Computed values

Task: estimate the SOGGA result for SrFeCoP2 [I-4m2].
Answer: cell volume V (10 atoms) 156.8 Å³

Q: What does r²SCAN give for Eu4MgC3P2 [Pnma]?
A: The unit cell volume is 785.6 Å³ and the number of atoms in the cell is 40.

Q: What does LDA give for CdHg3Te2Se2 [C2]?
A: The cell volume is 492.5 Å³ and the number of formula units Z is 2.

Q: What does r²SCAN give for Ti3TaZn2C2 [P3m1]?
A: The unit-cell volume is 110.7 Å³ and the number of atoms in the cell is 8.

Q: What does MACE-MPA-0 (machine-learned potential) give for AuIn2Sn2 [Aea2]?
A: The unit cell volume is 515.7 Å³, the number of atoms in the cell is 20 and the volume per atom is 25.79 Å³.

Task: estimate the LDA result for AlGa3P3As [Cm].
Answer: volume of the conventional unit cell 329.9 Å³, number of formula units Z 2 and volume per atom 20.62 Å³

Q: What does r²SCAN give for Pt4In3Ga [P21/m]?
A: The cell volume is 308.8 Å³ and the number of formula units Z is 2.

Q: What does GFN1-xTB (tight binding) give for CSi2 [P-3m1]?
A: The cell volume (6 atoms) is 95.77 Å³.

Task: estimate the r²SCAN+rVV10 result for Cs2CuInBr6 [Fm-3m].
Answer: unit cell volume (Z = 4) 1226 Å³

Q: What does r²SCAN give for NaSrFe2O6 [R3]?
A: The volume of the unit cell (hexagonal axes) is 348.6 Å³ and the number of atoms in the cell is 30.

Task: estimate the SevenNet-l3i5 (machine-learned potential) result for BaNiAs2 [Cmcm].
Answer: unit cell volume 348.8 Å³, number of formula units Z 4 and volume per atom 21.80 Å³

Q: What does r²SCAN+SOC give for ZrAuMg4 [P6/mmm]?
A: The unit cell volume (Z = 1) is 118.8 Å³ and the volume per atom is 19.80 Å³.

Task: estimate the r²SCAN+SOC result for Fr3RbCu4 [Pmmm].
Answer: conventional cell volume 316.9 Å³, number of formula units Z 1 and volume per atom 39.61 Å³

Q: What does r²SCAN give for NbCoGe [Pnma]?
A: The volume of the unit cell is 167.8 Å³, the number of formula units Z is 4 and the volume per atom is 13.98 Å³.

Q: What does PBEsol+D3(BJ) give for RbMgAgTe2 [I-4m2]?
A: The unit cell volume is 285.8 Å³ and the number of formula units Z is 2.

Task: estimate the r²SCAN result for Ba2PtGaAl2 [P4mm].
Answer: cell volume (6 atoms) 166.0 Å³ and volume per atom 27.67 Å³